Computed values

La10Si8O3 [P6/mmm]
functional: DFT (r2SCAN)
bulk modulus: 83 GPa

SrVO3 [I4/mcm]
functional: r2SCAN+U
bulk modulus: 176 GPa